Computed values

Crystal, Symmetry, System, Method, Remark, Result
rooseveltite (BiAsO4), -, O self-interstitial, r2SCAN with HSE06 band edges, further charges may be stable, zero-phonon transition energy for hole capture by the q = -1 defect 2.41 eV; E_rel (h⁺ capture at q = -1) 2.18 eV
V2O2BrCl, Pmm2, -, DFT-HSE06, -, computed direct gap E_g^dir 3.01 eV
In2Ta3Cl9, C2/m, -, DFT-HSE06, -, ε_inf 4.84; optical refractive index 2.20; birefringence 0.039; below-gap reflectance 0.141; electronic polarizability 46.4 Å³ per formula unit
Rb2TlCd2F7, I4/mmm, -, DFT-r2SCAN, -, energy separation between the two highest valence bands 0.00 eV
stillwellite-type CaBPO5, -, conduction-band electrons, r2SCAN + spin-orbit coupling, -, "S (300 K, doping 1e+18 cm⁻³) -411 μV/K; S (300 K, doping 1e+19 cm⁻³) -220 μV/K; S (300 K, doping 1e+20 cm⁻³) -72 μV/K"
HgAl2Te4, I-4, -, r2SCAN+rVV10 and r2SCAN, signs depend on the cell's orientation, d14 7.3 pC/N; d15 -1.9 pC/N; d31 -0.5 pC/N; d36 5.9 pC/N
Eu2O2S, P-3m1, -, DFT-r2SCAN, -, m(Eu) 6.02 Bohr magnetons; m(O) -0.13 Bohr magnetons; m(S) -0.18 Bohr magnetons
C8H22MnSi2, P-1, -, r2SCAN+rVV10, -, second-order elastic constant C45 0.3 GPa; second-order elastic constant C46 0.2 GPa; second-order elastic constant C56 1.4 GPa